rhombohedral MoAl₅ (space group #167) by DFT (r2SCAN) -> volume of the conventional unit cell (hexagonal axes) 545.8 Å³, number of formula units Z 6, volume per atom 15.16 Å³
orthorhombic PbCdSn₂Se₄ (space group #66) by DFT (PBEsol) -> volume of the conventional unit cell 828.9 Å³, number of atoms in the cell 32
cubic Pd₃Sn₇ (space group #229) by DFT (PBEsol) -> volume of the conventional unit cell 882.5 Å³, number of formula units Z 4
hexagonal Ti₃ZnN₂ (space group #194) by DFT (r2SCAN) -> volume of the conventional unit cell 142.9 Å³, number of formula units Z 2
triclinic C₁₁H₁₁F₃N₂O₄S (space group #2) by r²SCAN+rVV10 -> volume of the conventional unit cell (64 atoms) 654.1 Å³, volume per atom 10.22 Å³
trigonal CdAl₄B₇ (space group #164) by DFT (r2SCAN) -> volume of the conventional unit cell 238.6 Å³, number of atoms in the cell 24, volume per atom 9.940 Å³
tetragonal KLiMgTe₂ (space group #119) by DFT (r2SCAN) -> volume of the conventional unit cell (Z = 2) 311.3 Å³
monoclinic (NO)(PF₆) (space group #4) by r²SCAN+rVV10 -> volume of the conventional unit cell 210.1 Å³, number of atoms in the cell 18
cubic TaFe₄Al (space group #216) by DFT (r2SCAN) -> volume of the conventional unit cell 308.9 Å³, number of formula units Z 4
tetragonal ZrNbN₂ (space group #123) by PET-MAD-S 1.6 (machine-learned potential) -> volume of the conventional unit cell (Z = 1) 45.98 Å³, volume per atom 11.49 Å³
orthorhombic Mn₅Ni₅Ga₂ (space group #38) by DFT (r2SCAN) -> volume of the conventional unit cell 310.6 Å³, number of formula units Z 2
tetrataenite (FeNi) by vdW-DF-cx -> volume of the conventional unit cell (Z = 1) 21.61 Å³
tetragonal RuAg₇ (space group #139) by DFT (r2SCAN) -> volume of the conventional unit cell (16 atoms) 272.7 Å³, volume per atom 17.04 Å³
orthorhombic Ti₃Ru₃Ir₂RhAl₃ (space group #44) by hybrid DFT (HSE06) -> volume of the conventional unit cell (Z = 2) 329.3 Å³, volume per atom 13.72 Å³
orthorhombic Ba₂InSbSe₅ (space group #36) by r²SCAN+rVV10 -> volume of the conventional unit cell (Z = 4) 1081 Å³
hexagonal Ta₃GaC₂ (space group #194) by r²SCAN+SOC -> volume of the conventional unit cell 157.2 Å³, number of atoms in the cell 12, volume per atom 13.10 Å³
monoclinic Zn₂SbPI₂ (space group #6) by DFT-LDA -> volume of the conventional unit cell 170.8 Å³, number of formula units Z 1
trigonal Ag₇Si₂ (space group #164) by DFT (r2SCAN) -> volume of the conventional unit cell (9 atoms) 152.9 Å³, volume per atom 16.99 Å³
La3AlCrS7 (space group P21) by DFT (r2SCAN) -> volume of the conventional unit cell 1104 Å³, number of formula units Z 4, volume per atom 22.99 Å³
orthorhombic CoCu₆ (space group #69) by EAM (force field) (remark: doubtful: it relaxed to a cell whose proportions differ from the given one's by over 8%) -> volume of the conventional unit cell 342.6 Å³, number of atoms in the cell 28
orthorhombic PtAu₂Al₆ (space group #71) by DFT (r2SCAN) -> volume of the conventional unit cell 320.6 Å³, number of formula units Z 2
monoclinic AgPbBr₂Cl (space group #6) by HSEsol -> volume of the conventional unit cell 175.1 Å³, number of atoms in the cell 5
W10Si20N40Se3 (space group C2) by r²SCAN+rVV10 -> volume of the conventional unit cell (Z = 2) 1770 Å³
orthorhombic ZnTiO₃ (space group #36) by DFT (r2SCAN) -> volume of the conventional unit cell 210.8 Å³, number of atoms in the cell 20
cubic antiperovskite Na₃HSe by DFT (r2SCAN) -> volume of the conventional unit cell (Z = 1) 90.95 Å³
La3Al3Si (space group Imm2) by DFT (r2SCAN) -> volume of the conventional unit cell (Z = 2) 379.1 Å³
rhombohedral Co₃Si₂ (space group #166) by DFT (r2SCAN) -> volume of the conventional unit cell (hexagonal axes) 351.1 Å³, number of formula units Z 6
rhombohedral Cs₃K₂AuBi₂ (space group #166) by DFT (r2SCAN) -> volume of the conventional unit cell (hexagonal axes) 1040 Å³, number of formula units Z 3
rhombohedral Hf₅GeN₈ (space group #166) by DFT (r2SCAN) -> volume of the conventional unit cell (hexagonal axes) 535.2 Å³, number of atoms in the cell 42, volume per atom 12.74 Å³
GeSi5C6 (space group P31m) by PET-MAD-S 1.6 (machine-learned potential) -> volume of the conventional unit cell 127.5 Å³, number of formula units Z 1, volume per atom 10.62 Å³
tetragonal Cd₂SeTe (space group #115) by SG4 -> volume of the conventional unit cell (4 atoms) 124.6 Å³, volume per atom 31.15 Å³
Ti4C2SbTe (space group P-6m2) by PET-OMat-S (machine-learned potential) -> volume of the conventional unit cell 121.1 Å³, number of formula units Z 1